Calculated properties

r2SCAN run on CuPdRuGe (F4̄3m) finished: states at the Fermi level = 0.42 per eV per atom
r2SCAN run on PtY₄PS₂ (P2/m) finished: states at the Fermi level = 0.51 per eV per atom
r2SCAN run on InPd₇P₂Te₂ (I4/mmm) finished: states at the Fermi level = 0.26 per eV per atom
r2SCAN run on AgPtIr (P4/nmm) finished: states at the Fermi level = 0.61 per eV per atom
r2SCAN run on BaIrIn2 (Cmcm) finished: states at the Fermi level = 0.48 per eV per atom
r2SCAN run on FeVZr (Amm2) finished: states at the Fermi level = 0.76 per eV per atom
r2SCAN run on Sn₃AlPt₄Ca₂ (P4̄m2) finished: states at the Fermi level = 0.47 per eV per atom
r2SCAN run on Ca3NiAl3Sn2 (P-62m) finished: states at the Fermi level = 0.32 per eV per atom
r2SCAN run on Ga₂Pd₃Sr (P6/mmm) finished: states at the Fermi level = 0.19 per eV per atom
r2SCAN run on Ba₂AmB₂O₆ (C2/m) finished: states at the Fermi level = 0.081 per eV per atom
r2SCAN run on In₃Mg₂La₂ (Cmcm) finished: states at the Fermi level = 0.34 per eV per atom
r2SCAN run on Zr5Ru4Pd (P4/mmm) finished: states at the Fermi level = 0.53 per eV per atom
r2SCAN run on NbSc₂MgN₄ (P2/m) finished: states at the Fermi level = 0.16 per eV per atom
r2SCAN run on GaYSi (Imma) finished: states at the Fermi level = 0.22 per eV per atom
r2SCAN+rVV10 run on BaSrCuAl (R3m) finished: states at the Fermi level = 0.93 per eV per atom
r2SCAN run on YZnSi (P63/mmc) finished: states at the Fermi level = 0.39 per eV per atom
r2SCAN+rVV10 run on La₈GeAs₃Se₄ (R3̄m) finished: states at the Fermi level = 0.36 per eV per atom
r2SCAN run on Ir₃RhLa₆ (P2₁/m) finished: states at the Fermi level = 0.53 per eV per atom
r2SCAN run on Ir₄ZrCaSi₄ (P4/mmm) finished: states at the Fermi level = 0.21 per eV per atom
r2SCAN run on Al₂AuTa (P4/mmm) finished: states at the Fermi level = 0.32 per eV per atom
r2SCAN run on Pd6Si2B (P-62m) finished: states at the Fermi level = 0.33 per eV per atom
r2SCAN run on Rh₁₄CrMg (P4/mmm) finished: states at the Fermi level = 1.03 per eV per atom
r2SCAN+rVV10 run on BiSn₂La₆Se₃ (C2/m) finished: states at the Fermi level = 0.26 per eV per atom
r2SCAN+rVV10 run on SnSiSe₃ (P3̄1m) finished: states at the Fermi level = 0.38 per eV per atom